{"formula": "CTeY₂", "sg": "No. 166", "case": "temperature: 300", "xc": "Boltzmann equation in r2SCAN", "mode-averaged phonon linewidth normalized by frequency at 300 K with the r2SCAN meta-GGA [%]": 2.4, "Wigner coherence term as a fraction of the total lattice thermal conductivity at 300 K (r2SCAN, Boltzmann transport) [%]": 2.00}